Calculated properties

compound; symmetry; method; remark; result
La2(Te2O5)(SO3)(SO4); P1; r²SCAN+rVV10; -; unit cell volume (Z = 1) 266.8 Å³
CI4; I-42m; r²SCAN+D4; -; "unit-cell volume 379.5 Å³; number of formula units Z 2"
CeNi5B2; Immm; r²SCAN; -; unit cell volume (Z = 2) 179.0 Å³
Y3Ag2In9; Immm; r²SCAN; -; volume of the unit cell (28 atoms) 675.4 Å³
Ba2CaRuO6; Fm-3m; WC; not the ground state; "volume of the conventional unit cell 572.6 Å³; number of formula units Z 4"
IrSbP; Pbca; r²SCAN+rVV10; -; cell volume V (24 atoms) 439.7 Å³
Pb2SiS4; P21/m; MS-B86bl; -; "unit cell volume 373.0 Å³; number of atoms in the cell 14"
Hg2ZnS3; C2; GGA-PBE; -; cell volume (12 atoms) 304.0 Å³
HfTaN2; P4/mmm; GGA-PBE; -; unit cell volume (Z = 1) 44.78 Å³
delafossite AgGaO2; R-3m; r²SCAN; -; cell volume (hexagonal axes, Z = 3) 143.6 Å³
Cs2RbAlF6; Fm-3m; r²SCAN; -; "cell volume 736.9 Å³; number of formula units Z 4"
cubic AlN; F-43m; RPBE+D4; -; "unit cell volume 82.29 Å³; number of atoms in the cell 8"